First-principles data

compound  space group  functional  result
IrSi3P3  P21  r2SCAN  n-type DOS effective mass 1.8 m0; CB effective density of states at 300 K 6.1e+19 per cm³; gap to the next-higher conduction band 0.00 eV; effective hole mass 0.85 m0; mh* (DOS) 2.4 m0; Nv at 300 K 9.5e+19 per cm³
FePdSbO6  P-31c  r²SCAN+U  n-type DOS effective mass 13 m0; CB effective density of states at 300 K 1.2e+21 per cm³; energy separation to the next conduction band of the same spin 0.00 eV; effective hole mass 2.5 m0; mh* (DOS) 5.6 m0; Nv at 300 K 3.3e+20 per cm³
Mn2NbO3(PO4)  Cm  r²SCAN+U  n-type DOS effective mass 9.0 m0; CB effective density of states at 300 K 6.8e+20 per cm³; energy separation to the next conduction band of the same spin 0.00 eV; effective hole mass 4.3 m0; mh* (DOS) 5.0 m0; Nv at 300 K 2.8e+20 per cm³
CsWBr6 (cesium hexabromotungstate(V))  R3m  r²SCAN+U+rVV10  n-type DOS effective mass 2.6 m0; CB effective density of states at 300 K 1e+20 per cm³; energy separation to the next conduction band of the same spin 0.00 eV; spin splitting between the conduction band edges 0.69 eV; effective hole mass 3.8 m0; mh* (DOS) 5.6 m0
RbTlGeOSeS  C2/m  r²SCAN+rVV10  n-type DOS effective mass 1.8 m0; CB effective density of states at 300 K 6.1e+19 per cm³; gap to the next-higher conduction band 0.60 eV; effective hole mass 0.63 m0; mh* (DOS) 4.4 m0; Nv at 300 K 2.3e+20 per cm³
BaCuCrF7  Cc  r²SCAN+U  n-type DOS effective mass 8.0 m0; CB effective density of states at 300 K 5.6e+20 per cm³; energy separation to the next conduction band of the same spin 0.10 eV; spin splitting between the conduction band edges 2.60 eV; effective hole mass 13 m0; mh* (DOS) 11 m0
LiRaP  Pnma  r²SCAN+rVV10  n-type DOS effective mass 0.77 m0; CB effective density of states at 300 K 1.7e+19 per cm³; gap to the next-higher conduction band 0.00 eV; effective hole mass 0.82 m0; mh* (DOS) 2.4 m0; Nv at 300 K 9.3e+19 per cm³
NaLiPo  Pnma  r²SCAN+rVV10  n-type DOS effective mass 0.15 m0; CB effective density of states at 300 K 1.4e+18 per cm³; gap to the next-higher conduction band 1.27 eV; effective hole mass 0.70 m0; mh* (DOS) 1.1 m0; Nv at 300 K 3e+19 per cm³
SrIn2I4  C2/m  r²SCAN+rVV10  n-type DOS effective mass 0.63 m0; CB effective density of states at 300 K 1.3e+19 per cm³; gap to the next-higher conduction band 0.09 eV; effective hole mass 1.2 m0; mh* (DOS) 1.2 m0; Nv at 300 K 3.2e+19 per cm³
Rb3V3O8  P-3m1  r²SCAN+U  n-type DOS effective mass 16 m0; CB effective density of states at 300 K 1.6e+21 per cm³; energy separation to the next conduction band of the same spin 0.57 eV; effective hole mass 5.1 m0; mh* (DOS) 9.4 m0; Nv at 300 K 7.2e+20 per cm³
YPS4 (yttrium thiophosphate)  I41/acd  r2SCAN  n-type DOS effective mass 4.0 m0; CB effective density of states at 300 K 2e+20 per cm³; gap to the next-higher conduction band 0.00 eV; effective hole mass 1.6 m0; mh* (DOS) 2.5 m0; Nv at 300 K 9.7e+19 per cm³
Cs2Li2FeO4  P-1  r²SCAN+U  n-type DOS effective mass 11 m0; CB effective density of states at 300 K 9e+20 per cm³; energy separation to the next conduction band of the same spin 0.12 eV; effective hole mass 24 m0; mh* (DOS) 18 m0; Nv at 300 K 1.9e+21 per cm³
TlNbOCl4  Pbca  r²SCAN+rVV10  n-type DOS effective mass 4.0 m0; CB effective density of states at 300 K 2e+20 per cm³; gap to the next-higher conduction band 0.00 eV; effective hole mass 1.6 m0; mh* (DOS) 2.0 m0; Nv at 300 K 6.9e+19 per cm³
ordered Sr0.5Ca0.5TiO3  Cmcm  r2SCAN  n-type DOS effective mass 1.9 m0; CB effective density of states at 300 K 6.5e+19 per cm³; gap to the next-higher conduction band 0.00 eV; effective hole mass 1.9 m0; mh* (DOS) 3.9 m0; Nv at 300 K 1.9e+20 per cm³
K3Ho2TmSe6  C2/m  r²SCAN+rVV10  n-type DOS effective mass 1.3 m0; CB effective density of states at 300 K 3.9e+19 per cm³; gap to the next-higher conduction band 0.40 eV; effective hole mass 0.68 m0; mh* (DOS) 1.3 m0; Nv at 300 K 3.9e+19 per cm³
BiV5O10  P1  r²SCAN+U  n-type DOS effective mass 5.7 m0; CB effective density of states at 300 K 3.4e+20 per cm³; energy separation to the next conduction band of the same spin 0.01 eV; spin splitting between the conduction band edges 0.97 eV; effective hole mass 3.8 m0; mh* (DOS) 1.8 m0
Cs2CaMgAs2  P-4m2  r²SCAN+rVV10  n-type DOS effective mass 0.28 m0; CB effective density of states at 300 K 3.7e+18 per cm³; gap to the next-higher conduction band 0.50 eV; effective hole mass 2.5 m0; mh* (DOS) 9.6 m0; Nv at 300 K 7.4e+20 per cm³
CaS2O3·6H2O  P-1  r²SCAN+rVV10  n-type DOS effective mass 0.78 m0; CB effective density of states at 300 K 1.7e+19 per cm³; gap to the next-higher conduction band 0.17 eV; effective hole mass 45 m0; mh* (DOS) 22 m0; Nv at 300 K 2.6e+21 per cm³
Sr3Lu(BO3)3  R-3  r2SCAN  n-type DOS effective mass 0.49 m0; CB effective density of states at 300 K 8.7e+18 per cm³; gap to the next-higher conduction band 0.52 eV; effective hole mass 8.5 m0; mh* (DOS) 16 m0; Nv at 300 K 1.6e+21 per cm³
C10H23NOZn  P-1  r²SCAN+rVV10  n-type DOS effective mass 1.6 m0; CB effective density of states at 300 K 4.9e+19 per cm³; gap to the next-higher conduction band 0.35 eV; effective hole mass 9.8 m0; mh* (DOS) 8.6 m0; Nv at 300 K 6.3e+20 per cm³
MnZrNbO6  P42nm  r²SCAN+U  n-type DOS effective mass 17 m0; CB effective density of states at 300 K 1.7e+21 per cm³; energy separation to the next conduction band of the same spin 0.00 eV; effective hole mass 5.1 m0; mh* (DOS) 9.4 m0; Nv at 300 K 7.2e+20 per cm³
KHC2O4 (monopotassium oxalate)  P21/c  r²SCAN+rVV10  n-type DOS effective mass 2.4 m0; CB effective density of states at 300 K 9.4e+19 per cm³; gap to the next-higher conduction band 0.00 eV; effective hole mass 2.9 m0; mh* (DOS) 8.1 m0; Nv at 300 K 5.8e+20 per cm³
BaSnAs2  I-42d  r²SCAN+rVV10  n-type DOS effective mass 1.1 m0; CB effective density of states at 300 K 2.9e+19 per cm³; gap to the next-higher conduction band 0.39 eV; effective hole mass 0.29 m0; mh* (DOS) 0.35 m0; Nv at 300 K 5.2e+18 per cm³
Rb2CuAsO4  P21/m  r2SCAN  n-type DOS effective mass 0.66 m0; CB effective density of states at 300 K 1.3e+19 per cm³; gap to the next-higher conduction band 1.14 eV; effective hole mass 1.8 m0; mh* (DOS) 7.0 m0; Nv at 300 K 4.7e+20 per cm³